Calculated properties

Task: estimate the r2SCAN+rVV10 result for Mg$_{2}$CdSe$_{3}$ (Cmc2$_{1}$).
Answer: magnetic moment per formula unit 0.00 μB

Task: estimate the LDA (VWN) result for Co$_{2}$AuIn (P4/mmm) (remark: another spin order may be lower).
Answer: magnetic moment per formula unit 1.94 μB

Q: What does DFT (r2SCAN) give for Ba$_{2}$MnNiAs$_{2}$N (P1) (remark: doubtful; another spin order may be lower)?
A: The magnetic moment per formula unit is 2.00 μB.

Task: estimate the r2SCAN+U result for Ni$_{2}$VO$_{3}$(AsO$_{4}$) (Cc).
Answer: magnetic moment per formula unit 0.00 μB

Task: estimate the PBE+U result for Gd$_{2}$Co$_{9}$C$_{6}$ (P6/mmm) (remark: another spin order may be lower).
Answer: magnetic moment per formula unit 13.82 μB

Q: What does DFT (r2SCAN) give for Ti$_{4}$Mn$_{4}$Al (R$\bar{3}$) (remark: the magnetic order is undecided)?
A: The magnetic moment per formula unit is 5.73 μB.

Task: estimate the DFT (r2SCAN) result for MgGa$_{2}$SiO$_{6}$ (Cmcm).
Answer: magnetic moment per formula unit 0.00 μB

Q: What does r2SCAN+rVV10 give for Ag2SeO4 (Fddd)?
A: The magnetic moment per formula unit is 0.00 μB.

Task: estimate the DFT (r2SCAN) result for Na$_{2}$Zn$_{2}$O$_{3}$ (C2/m).
Answer: magnetic moment per formula unit 0.00 μB

Q: What does DFT (r2SCAN) give for MgSiF$_{6}$ (magnesium silicofluoride) (R$\bar{3}$)?
A: The magnetic moment per formula unit is 0.00 μB.

Task: estimate the DFT (r2SCAN) result for CuFeOTe (P3m1) (remark: not the ground state).
Answer: magnetic moment per formula unit 4.17 μB

Task: estimate the TM result for WCo$_{4}$Al$_{3}$ (I4/mmm) (remark: another spin order may be lower).
Answer: magnetic moment per formula unit 3.03 μB

Task: estimate the DFT (r2SCAN) result for BiNbO$_{4}$ (bismuth niobate) (C2).
Answer: magnetic moment per formula unit 0.00 μB

Task: estimate the DFT-PBEsol result for MnPt$_{4}$Fe$_{2}$Co$_{3}$ (P2/m) (remark: another spin order may be lower).
Answer: magnetic moment per formula unit 15.87 μB

Task: estimate the r2SCAN+U+rVV10 result for LiMoF$_{7}$ (P2$_{1}$3).
Answer: magnetic moment per formula unit 0.00 μB

Q: What does DFT-PBE give for Ta$_{4}$N$_{5}$ (I4/m)?
A: The magnetic moment per formula unit is 0.00 μB.